hexagonal Sm$_3$CuSiS$_7$ (P6$_3$, no. 173) was studied in r2SCAN, where its conventional cell volume (Z = 2) equals 503.3 Å³.
tetragonal Cs$_2$MgI$_2$Cl$_4$ (P4/mmm, no. 123) was studied in r²SCAN+rVV10, where its conventional cell volume (9 atoms) equals 342.4 Å³.
orthorhombic Cs$_2$Cu$_2$Br$_3$Cl$_3$ (Fmm2, no. 42) was studied in PBE+D3(BJ), where its conventional cell volume equals 1138 Å³ and its number of formula units Z equals 4.
Within AM05, cubic trimanganese silicide (Mn$_3$Si) (Fm$\bar{3}$m, no. 225) is found to have a conventional cell volume of 170.8 Å³ and a number of atoms in the cell of 16.
triclinic K$_4$HfS$_4$ (P$\bar{1}$, no. 2) was studied in r²SCAN+rVV10, where its conventional cell volume equals 566.3 Å³ and its number of atoms in the cell equals 18.
LiAgB2Te4 (I-4) was studied in MACE-MPA-0 (machine-learned potential) (remark: doubtful: it relaxed to a cell whose proportions differ from the given one's by over 8%), where its conventional cell volume (16 atoms) equals 385.2 Å³ and its volume per atom equals 24.07 Å³.
hexagonal Hf$_4$AuCuC$_2$ (P$\bar{6}$m2, no. 187) was studied in MACE-MPA-0 (machine-learned potential), where its conventional cell volume equals 128.3 Å³ and its number of formula units Z equals 1.
tetragonal Cu$_2$SnO$_4$ (I4$_1$/amd, no. 141) was studied in HSE06, where its conventional cell volume equals 337.7 Å³ and its number of atoms in the cell equals 28.
Within vdW-DF2, La3Si2 (P4/mbm) is found to have a conventional cell volume (Z = 2) of 301.8 Å³ and a volume per atom of 30.18 Å³.
Within r2SCAN, LiLa2VO6 (C2) is found to have a conventional cell volume of 281.0 Å³, a number of atoms in the cell of 20 and a volume per atom of 14.05 Å³.
rhombohedral V$_2$CSi (R$\bar{3}$m, no. 166) was studied in SevenNet-l3i5 (machine-learned potential), where its conventional cell volume (hexagonal axes) equals 138.2 Å³, its number of atoms in the cell equals 12 and its volume per atom equals 11.52 Å³.
Within r²SCAN+U, tetragonal V(OH)Br (I4$_1$md, no. 109) is found to have a conventional cell volume of 491.5 Å³ and a number of atoms in the cell of 32.
trigonal TiNbN$_2$ (P3m1, no. 156) was studied in MACE-MPA-0 (machine-learned potential), where its conventional cell volume equals 49.69 Å³, its number of atoms in the cell equals 4 and its volume per atom equals 12.42 Å³.
rhombohedral Ga$_7$P$_3$AsSb$_3$ (R3m, no. 160) was studied in PET-MAD-S 1.6+D3(BJ) (machine-learned potential), where its conventional cell volume (hexagonal axes, 42 atoms) equals 998.3 Å³.
Within LDA, rhombohedral KSbS$_2$ (R$\bar{3}$m, no. 166) is found to have a conventional cell volume (hexagonal axes) of 295.1 Å³ and a number of formula units Z of 3.
Within LAK, hexagonal La$_3$CoAl$_3$Si$_2$ (P$\bar{6}$2m, no. 189) is found to have a conventional cell volume (9 atoms) of 199.7 Å³ and a volume per atom of 22.19 Å³.